Calculated properties

orthorhombic YCa3Sb2 [Immm] / r²SCAN+rVV10 / volume 30.7 A^3/atom
tetragonal CdMg4S5 [I-4m2] / r²SCAN / electronic dielectric constant 4.05 / ε_ionic 2.69 / n 2.01 / birefringence δ 0.007 / below-gap reflectance 0.113 / electronic polarisability 27.9 Å³ per formula unit
crystalline Cr deposited on amorphous HfO2, interfacial oxygen 4.5 nm⁻² / r²SCAN (remark: a learned potential made the glass; this method failed its lab check) / effective work function 4.225 eV
cubic AgPdLaCa [F-43m] / r²SCAN / average atomic basin volume of calcium from Bader analysis 14.5 Å³ / average atomic basin volume of lanthanum from Bader analysis 23.5 Å³ / average atomic basin volume of palladium from Bader analysis 31.4 Å³ / average atomic basin volume of silver from Bader analysis 29.4 Å³
orthorhombic HgPb2BaF8 [Pmmm] / r²SCAN / average atomic basin volume of barium from Bader analysis 23.6 Å³ / average atomic basin volume of lead from Bader analysis 21.0 Å³ / average atomic basin volume of mercury from Bader analysis 18.1 Å³ / average atomic basin volume of fluorine from Bader analysis 14.8 Å³
trigonal PuCaNaBr6 [P-31c] / r²SCAN+rVV10 shifted to the HSE06 gap / direct absorption onset at α = 1 μm⁻¹ 5.21 eV / calculated absorption onset relative to the band gap 1.74 eV / direct absorption onset at α = 10 μm⁻¹ 5.83 eV / coefficient of direct absorption for 589 nm light 0.00 per μm / maximum theoretical PV efficiency for a 0.5-micrometer-thick absorber (direct absorption only) 0.2 %
orthorhombic PdFe2P [Cmcm] / r²SCAN / intraband plasma frequency 1.88 eV / r.m.s. Fermi speed 2.43 ×10⁵ m/s / ρλ 37.1 ×10⁻¹⁶ Ω m² / ω_p,min 1.73 eV / max. plasma freq. 1.99 eV / resistivity–mean free path product along the best axis 32.9 ×10⁻¹⁶ Ω m²
cubic InCu4Gd [F-43m] / r²SCAN / bulk modulus K 114 GPa
trigonal Mn2CaRbBr8 [P-3] / r²SCAN+U+rVV10 / magnitude of the Ca quadrupole coupling constant 0.587 MHz / highest-frequency Ca NQR line 0.126 MHz / principal EFG component V_zz at the Mn site -0.25 ×10²¹ V/m² / η of the EFG at Mn 0.00 / magnitude of the Mn quadrupole coupling constant 1.97 MHz / highest-frequency Mn NQR line 0.591 MHz
hexagonal AgLuO2 [P63/mmc] / r²SCAN / principal EFG component V_zz at the Ag site -20.1 ×10²¹ V/m² / η of the EFG at Ag 0.00 / principal EFG component V_zz at the Lu site 23.0 ×10²¹ V/m² / η of the EFG at Lu 0.00 / magnitude of the Lu quadrupole coupling constant 1942 MHz / highest-frequency Lu NQR line 416 MHz
monoclinic MnCrO4 (manganese(II) chromate) [C2/m] / r²SCAN+U / ⟨q_Bader⟩(Mn) 1.68 e / ⟨q_Bader⟩(Cr) 2.21 e / ⟨q_Bader⟩(O) -0.97 e
tetragonal TaZr2HfN [P4/mmm] / r²SCAN / unscreened Drude plasma energy 4.60 eV / lowest bulk plasmon energy 13.20 eV / −Re(ε)/Im(ε) at a wavelength of 633 nm 0.03 / total solar absorptance of an opaque surface 42 % / visible transmittance T_vis at a film thickness of 10 nm 23 % / spectral extent of optical hyperbolicity 0.00 eV
monoclinic CoYSrO4 [C2] / r²SCAN+U / magnetic moment per atom 0.00 Bohr magnetons per atom
monoclinic C10H12N2O4Zn [P2/c] / r²SCAN+rVV10 / dE_g/dP -59.2 meV/GPa / calculated bandgap volume deformation potential α_V 1.07 eV / calculated volume deformation potential of the minimum direct band gap 2.00 eV / bulk modulus B 18.2 GPa
CuMnTeO6 [Pc] / r²SCAN+U (remark: Some of its fitted couplings may be false, so none of these values can be relied on) / average spin moment per Cu atom including induced moments 1 Bohr magnetons / average spin moment per Mn atom including induced moments 3 Bohr magnetons
tetragonal Ga2CuLaMg [I-4m2] / PET-OMAD-S (machine-learned potential) / volume 19.8 A^3/atom
orthorhombic Al3Ag7 [Pmm2] / r²SCAN / real relative permittivity (n² − k²) at 633 nm -25 / Im(ε) at 633 nm 21
Tb2RhSi3 [P63/mmc] / r²SCAN / ΔH_f -1.02 eV per atom
monoclinic C22H14N2 [P21/c], at 3 GPa / HSE06+D3(BJ) (remark: without LO-TO splitting) / top zone-centre optical mode 3599 cm^-1
Tl3Sc2VS6 [C2/m] / r²SCAN / hole effective mass at 4 degrees from the direction perpendicular to the ab plane 0.20 m_0 / hole band mass in a direction inclined at 4° to [100] 0.80 m_0 / hole effective mass along [010] 1.2 m_0
monoclinic MgScLa3 [C2/m] / r²SCAN / logarithmic volume derivative of the magnetic moment 6.32 / bulk modulus B 23.8 GPa
Li2MgTeSe4 [Imma] / r²SCAN / calculated direct band gap 1.05 eV / calculated energy gap including spin-orbit interaction 0.46 eV
tetragonal GaCu2Ca5 [I4/mcm] / r²SCAN / mean imaginary part of the interband dielectric function from 800 to 2500 nm 36
Ba3Ni4Ge4 [Immm] / r²SCAN / mass density 6.52 g/cm³
tetragonal GaMnTl2Se4 [I-4] / r²SCAN+rVV10 / average atomic basin volume of thallium from Bader analysis 29.6 Å³ / average atomic basin volume of manganese from Bader analysis 14.1 Å³ / average atomic basin volume of gallium from Bader analysis 14.3 Å³ / average atomic basin volume of selenium from Bader analysis 31.3 Å³
cubic InRhCoZr [F-43m] / r²SCAN / bulk modulus K 160 GPa
tetragonal EuCs2At4 [I4/mmm] / r²SCAN+rVV10 / ΔH_f -1.56 eV per atom
VB/4H-SiC(000-1) interface / r²SCAN with HSE06 band edges (remark: this method failed its lab check) / n-SBH 1.11 eV / p-SBH 2.03 eV
tetragonal CuHfSiAs [P4/nmm], free holes / r²SCAN + SOC (remark: The undoped crystal's own electrons and holes change the coefficient by 10 μV/K or more up to 10²¹ per cm³ at 300 K, up to 10²¹ at 600 K and up to 10²¹ at 900 K, and the second set's often at heavier doping and lower temperature too. Those values, of which some even have their sign reversed, hang on the overlap, and on giving electrons and holes the same relaxation time. r2SCAN can close a real gap) / thermopower at 600 K for a doping level of 1e+18 cm⁻³ -14 μV/K / thermopower at 600 K for a doping level of 1e+19 cm⁻³ -14 μV/K / thermopower at 600 K for a doping level of 1e+20 cm⁻³ -14 μV/K / thermopower at 600 K for a doping level of 1e+21 cm⁻³ -19 μV/K
hexagonal Mn3CaGe2 [P63/mmc] / r²SCAN / bulk modulus K 59 GPa
rhombohedral HgMg3O4 [R-3m] / LDA / ΔH_f -2.61 eV per atom
Sc4SiTeSe2 [P2/m] / r²SCAN / bulk modulus K 78 GPa